Computed values

monoclinic Al2Pd8Zr [C2/m] by r2SCAN → cell volume 333.5 Å³, number of formula units Z 2, volume per atom 15.16 Å³
monoclinic Ag2CdGeSe3Te [Cm] by MS0 → cell volume (16 atoms) 442.3 Å³
rhombohedral S4Sn5Te [R-3m] by PBEsol → cell volume (hexagonal axes) 749.9 Å³, number of formula units Z 3, volume per atom 25.00 Å³
rhombohedral Ca4MgN8Ta3 [R-3m] by r2SCAN → volume of the conventional unit cell (hexagonal axes, 48 atoms) 580.8 Å³
tetragonal CdS2Zn [I-42d] by r2SCAN → cell volume 356.2 Å³, number of formula units Z 4, volume per atom 22.26 Å³
monoclinic Br4HfI2Tl2 [C2/m] by r2SCAN+rVV10 → conventional cell volume (18 atoms) 615.2 Å³
tetragonal As4Cd2SiSn [I-4] by PET-OMat-S (machine-learned potential) → unit cell volume 434.6 Å³, number of formula units Z 2
orthorhombic CdSSeZn [Pmm2] by Stillinger-Weber (force field) → volume of the conventional unit cell (4 atoms) 95.00 Å³, volume per atom 23.75 Å³
monoclinic AlNa2O6Rh2 [C2/m] by r2SCAN → cell volume (22 atoms) 244.9 Å³
Sr2CeTi2O7 [I4/mmm] by r2SCAN+U → cell volume (Z = 2) 313.2 Å³, volume per atom 13.05 Å³
fcc gold by revPBE → volume of the unit cell 74.90 Å³, number of atoms in the cell 4
monoclinic barium dititanate [C2/m] by PBE → volume of the conventional unit cell 626.8 Å³, number of formula units Z 6
YSc2N3 [P4/nmm] by PBEsol → unit-cell volume (Z = 2) 147.4 Å³, volume per atom 12.28 Å³
monoclinic CdSe3Zn2 [Cc] by r2SCAN+rVV10 → unit cell volume (24 atoms) 582.5 Å³, volume per atom 24.27 Å³
tetragonal AuCa2GaO4 [P4/mmm] by RPBE → unit cell volume 115.2 Å³, number of atoms in the cell 8
monoclinic N4NbTi2Zr [P2/m] by r2SCAN → volume of the conventional unit cell 83.44 Å³, number of formula units Z 1, volume per atom 10.43 Å³
tetragonal Er2MoO5 [P4/m] by r2SCAN → unit cell volume (Z = 8) 816.6 Å³, volume per atom 12.76 Å³
orthorhombic Cu5In2Sr [Immm] by r2SCAN → cell volume 294.6 Å³, number of atoms in the cell 16
rhombohedral magnesium cyanamide [R-3m] by LDA → cell volume V (hexagonal axes) 125.3 Å³, number of atoms in the cell 12, volume per atom 10.44 Å³
hexagonal La3MnSi5 [P-62c] by r2SCAN → conventional cell volume 395.5 Å³, number of atoms in the cell 18
cubic CuPRu [F-43m] by PET-OMAD-S (machine-learned potential) → unit cell volume (12 atoms) 157.8 Å³
tetragonal SbSiTi [P4/nmm] by r2SCAN → unit cell volume 107.6 Å³, number of atoms in the cell 6
orthorhombic NbO4Sb [Cmc21] by HSE06 → conventional cell volume (24 atoms) 333.7 Å³, volume per atom 13.90 Å³
tetragonal GeHf2Ni2Sn [P-4m2] by PET-OMAD-S (machine-learned potential) → unit-cell volume 103.9 Å³, number of formula units Z 1, volume per atom 17.31 Å³